Calculated properties

With SG4, we obtain for Ru6Rh in R-3m, #166 a cell volume V (hexagonal axes, 21 atoms) of 281.0 Å³.
Calculations on Ti3Si in Pm-3m, #221 with DFT-r2SCAN yield a cell volume (Z = 1) of 62.09 Å³.
Calculations on AgCrCs4As3 in Pm, #6 with r2SCAN+rVV10 yield a cell volume (18 atoms) of 648.5 Å³ and a volume per atom of 36.03 Å³.
Calculations on Ag2CdSnS2Se2 in Ama2 with DFT-PBEsol yield a volume of the unit cell of 822.1 Å³ and a number of atoms in the cell of 32.
Calculations on SnInV4C2 in P-6m2, #187 with OFR2 yield a unit-cell volume of 105.3 Å³ and a number of atoms in the cell of 8.
With PBE+D3(BJ), we obtain for AlB2N3 in P6_3/mmc, #194 a unit cell volume (12 atoms) of 134.9 Å³ and a volume per atom of 11.24 Å³.
Calculations on ordered Cd0.5Mg0.5S0.5Te0.5 in P3m1, #156 with DFT-PBEsol yield a conventional cell volume of 113.5 Å³ and a number of atoms in the cell of 4.
With DFT-PBE, we obtain for Co3Tm2Si5 in Ibam, #72 a cell volume V of 582.4 Å³ and a number of formula units Z of 4.
With GFN1-xTB (tight binding), we obtain for Si3Ge in P-4m2, #115 a unit-cell volume of 90.21 Å³ and a number of formula units Z of 1.
With DFT-r2SCAN, we obtain for ordered CdSe0.8Te0.2 in I-4, #82 a unit-cell volume of 600.5 Å³, a number of atoms in the cell of 20 and a volume per atom of 30.03 Å³.
Calculations on AlInPSb in R3m, #160 with DFT (LDA) yield a unit cell volume (hexagonal axes) of 317.6 Å³ and a number of formula units Z of 3.
With PET-OMAD-S (machine-learned potential), we obtain for LaYO3 in P21/m (remark: doubtful: it relaxed to a cell whose proportions differ from the given one's by over 8%) a unit cell volume of 146.9 Å³ and a number of atoms in the cell of 10.
Calculations on SiPS3 in Pc, #7 with r2SCAN+rVV10 yield a unit cell volume of 466.7 Å³ and a number of atoms in the cell of 20.
Calculations on LaBC in I4mm, #107 with DFT-PBEsol yield a unit-cell volume of 107.8 Å³, a number of atoms in the cell of 6 and a volume per atom of 17.97 Å³.
Calculations on CdZnIn4O8 in F-43m with RPBE yield a volume of the unit cell of 812.1 Å³ and a number of formula units Z of 4.
Calculations on Hf3Ge2 in P4/mbm, #127 with DFT-PBEsol yield a conventional cell volume of 183.2 Å³ and a number of atoms in the cell of 10.
With PET-MAD-S 1.6 (machine-learned potential), we obtain for MgPb4S3Se2 in I4mm, #107 a cell volume V (Z = 2) of 528.5 Å³.
Calculations on Hg2PCl in R3m, #160 with PET-MAD-S 1.6 (machine-learned potential) yield a unit cell volume (hexagonal axes, 12 atoms) of 340.3 Å³ and a volume per atom of 28.36 Å³.
With DFT-r2SCAN, we obtain for Sn3InAg2Zr2 in Fmmm, #69 a unit cell volume of 678.7 Å³ and a number of formula units Z of 4.
Calculations on V3Te in I-42m, #121 with r2SCAN+D3(BJ)-ATM yield a volume of the conventional unit cell of 492.3 Å³, a number of formula units Z of 8 and a volume per atom of 15.38 Å³.
Calculations on CaFe4Sb12 in Im-3 with revPBE+D3 yield a volume of the conventional unit cell of 734.7 Å³ and a number of atoms in the cell of 34.
With DFT-PBEsol, we obtain for Hf4NbWN6 in Amm2 a cell volume of 262.8 Å³ and a number of formula units Z of 2.
Calculations on C54 titanium disilicide in Fddd, #70 with MACE-MPA-0 (machine-learned potential) yield a volume of the unit cell (24 atoms) of 335.9 Å³.
Calculations on InIr8 in I4/mmm, #139 with DFT-PBEsol yield a unit cell volume (18 atoms) of 263.4 Å³.
With r2SCAN+U, we obtain for ZnNi8Co3P8O32 in P1, #1 a unit cell volume (Z = 1) of 564.7 Å³.
With DFT-r2SCAN, we obtain for NiTiZr in Imma, #74 a volume of the conventional unit cell (12 atoms) of 197.2 Å³ and a volume per atom of 16.43 Å³.
With DFT-PBE, we obtain for anatase-type SnO2 in I41/amd a conventional cell volume of 169.6 Å³ and a number of atoms in the cell of 12.
Calculations on Sc3PdNi2 in P4/mmm with r2SCAN+rVV10 yield a cell volume (Z = 1) of 97.01 Å³ and a volume per atom of 16.17 Å³.
With DFT-PBEsol, we obtain for La2Te in I4/mmm, #139 a cell volume V (12 atoms) of 366.5 Å³ and a volume per atom of 30.54 Å³.
With DFT-PBEsol, we obtain for BeNb3Hf2GeSi2 in Pnma, #62 a volume of the unit cell (Z = 4) of 572.8 Å³.
With DFT-PBEsol, we obtain for Pb2TiCaO6 in P4mm, #99 a unit cell volume of 139.5 Å³, a number of formula units Z of 1 and a volume per atom of 13.95 Å³.
Calculations on Y3InO6 in Ia-3 with r2SCAN+rVV10 yield a unit-cell volume of 1153 Å³ and a number of atoms in the cell of 80.